DFT results

Within r2SCAN, Sr₂ScRh₄Sb₃ (P4̄m2) is found to have a 11 component of the elastic stiffness tensor in Voigt notation of 147 GPa, a 12 component of the elastic stiffness tensor in Voigt notation of 67.0 GPa, a 13 component of the elastic stiffness tensor in Voigt notation of 88.7 GPa, a 33 component of the elastic stiffness tensor in Voigt notation of 156 GPa, a 44 component of the elastic stiffness tensor in Voigt notation of 35.6 GPa and a 66 component of the elastic stiffness tensor in Voigt notation of 47.1 GPa.
RbSiS₃ (P1̄) was studied in r2SCAN+rVV10, where its electron effective mass m_n* (density of states) equals 1.5 m0, its CB effective density of states at 300 K equals 4.6e+19 per cm³, its energy separation between the two lowest conduction bands equals 0.48 eV, its m_h* equals 1.4 m0, its hole DOS effective mass equals 2.2 m0 and its effective density of states at the valence band edge at 300 K equals 8.4e+19 per cm³.
C4H4O2 (P-1) was studied in r2SCAN+rVV10 shifted to the HSE06 gap, where its n (λ = 589 nm, E at 25° to b) equals 1.46, its 589 nm refractive index for polarization 22° off the c-axis equals 1.61 and its refractive index n at 49° from [100] (λ = 589 nm) equals 2.06.
a film of TaGe₂(101̄0) on AlP(110) was studied in r2SCAN+rVV10 (remark: this method failed a lab check: work of separation), where its work per unit area to separate the interface into two free surfaces equals 1.81 J/m2.
CaPd₂Au (R3̄m) was studied in r2SCAN, where its interband imaginary permittivity ε″ at 3 eV equals 9.5 and its interband imaginary permittivity ε″ at 5 eV equals 4.7.
Within r2SCAN with HSE06 band edges, the point defect V_Zn in 8H-ZnS (2b position, (x, y, z) = (1/3, 2/3, 0.12), growth chemical potentials giving the defect its lowest E_form) (remark: further charges may be stable) is found to have a formation energy E_f of the defect with charge +2 for a Fermi level at the top of the valence band of 1.59 eV, a formation energy E_f of the defect with charge +1 for a Fermi level at the top of the valence band of 2.48 eV, a formation energy E_f of the defect with charge 0 for a Fermi level at the top of the valence band of 2.71 eV, a formation energy E_f of the defect with charge -1 for a Fermi level at the top of the valence band of 3.17 eV and a formation energy E_f of the defect with charge -2 for a Fermi level at the top of the valence band of 4.49 eV.
Within r2SCAN+U, Ba₃Fe(BO₃)₃ (R3̄) is found to have a 15 component of the elastic stiffness tensor in Voigt notation of 11.5 GPa.
Within r2SCAN, InHf₄N₃ (P6₃/mmc) is found to have a 11 component of the elastic stiffness tensor in Voigt notation of 369 GPa, a 12 component of the elastic stiffness tensor in Voigt notation of 114 GPa, a 13 component of the elastic stiffness tensor in Voigt notation of 128 GPa, a 33 component of the elastic stiffness tensor in Voigt notation of 306 GPa and a 44 component of the elastic stiffness tensor in Voigt notation of 131 GPa.
Within r2SCAN+rVV10, Pnnm RuAs2(101) on P42/mnm TiO2(110) is found to have a work per unit area to separate the interface into two free surfaces of 0.95 J/m2, a minimum interfacial distance of 1.88 Å and an interface dipole Δ of -0.12 eV.
CaZn2O3 (Immm) was studied in HSE06, where its ρ equals 5.233 g/cm³, its average nearest-neighbor distance equals 2.064 Å, its a equals 3.168 Å, its cell length b equals 4.253 Å, its unit-cell parameter c equals 10.30 Å and its ⟨d_NN⟩ (Ca site, 8-fold coordination) equals 2.575 Å.
NiAlIn (F-43m) was studied in MS1 (remark: doubtful), where its mean density of states in a window of roughly ±0.4 eV centred on E_F equals 0.389 states/eV per atom.
Within r2SCAN, YbOs₂Si₂ (I4/mmm) is found to have a density of states at the Fermi energy including spin-orbit interaction of 1.52 per eV per atom.
Ti₂NbGa (Cmcm) was studied in r2SCAN (remark: metallic, and in good metals electrons carry most of the heat), where its bulk/shear modulus ratio equals 2.16, its speed of longitudinal sound waves equals 5.85 km/s, its transverse wave speed c_T equals 3.13 km/s, its average acoustic velocity equals 3.50 km/s, its Debye temperature equals 410 K and its κ_ph,min equals 1.0 W/m-K.
Within r2SCAN+rVV10 with HSE06 band edges, I41/amd ZrSiO4(100) on P63/mmc TlInS2(0001) is found to have a valence band lineup (ZrSiO₄ measured from TlInS₂) of -4.72 eV and a conduction band lineup (ZrSiO₄ measured from TlInS₂) of 0.984 eV.
Within r2SCAN+rVV10, a self-trapped hole in Ba2GeS4 (Pnma) (remark: The perfect crystal gains by a distortion that a defect or a carrier set off in another calculation, so it is probably unstable at 0 K, and these numbers are for the undistorted form) is found to have a trapping energy of 0.38 eV, an energy level above the valence band maximum of 1.10 eV and a lattice distortion energy of 0.72 eV.
MgPtGa₄ (Cmcm) was studied in r2SCAN, where its minimum platinum–gallium bond distance d_min equals 2.51 Å, its nearest-neighbour spacing d(Ga–Ga) equals 2.59 Å and its minimum magnesium–gallium bond distance d_min equals 2.69 Å.